DFT results

Ca$_{2}$Au$_{15}$Sn$_{2}$ (space group R$\bar{3}$m, No. 166)
functional: r2SCAN
5d orbital population per Au atom (occupied states): 9.8
occupied Au 5d band center relative to the Fermi level: -4.49 eV
5s orbital population per Sn atom (occupied states): 1.7
occupied Sn 5s band center relative to the Fermi level: -7.14 eV
5p orbital population per Sn atom (occupied states): 2.8
occupied Sn 5p band center relative to the Fermi level: -3.35 eV

MnRhPdGe (space group I$\bar{4}$m2, No. 119)
functional: r2SCAN
EFG V$_{zz}$ (Pd): -2.45 ×10²¹ V/m²
η of the EFG at Pd: 0.31
magnitude of C$_{Q}$(Pd): 39.1 MHz
max. NQR freq. (Pd): 11.5 MHz
EFG V$_{zz}$ (Ge): 0.83 ×10²¹ V/m²
η of the EFG at Ge: 0.00

YbGa$_{5}$ (space group I4/mmm, No. 139)
functional: r²SCAN+SOC
remark: The undoped crystal's own electrons and holes change the coefficient by 10 μV/K or more up to 10²¹ per cm³ at 300 K, up to 10²¹ at 600 K and up to 10²¹ at 900 K, and the second set's often at heavier doping and lower temperature too. Those values, of which some even have their sign reversed, hang on the overlap, and on giving electrons and holes the same relaxation time. r2SCAN can close a real gap
intrinsic σ/τ at room temperature: 300 ×10¹⁸ per Ω m s
intrinsic σ/τ at 600 K: 300 ×10¹⁸ per Ω m s
intrinsic σ/τ at 900 K: 300 ×10¹⁸ per Ω m s

Sr$_{3}$Ir$_{2}$Ge$_{3}$ (space group Cmcm, No. 63)
functional: r2SCAN
mean Bader charge on strontium atoms: 1.34 e
mean Bader charge on iridium atoms: -1.37 e
mean Bader charge on germanium atoms: -0.43 e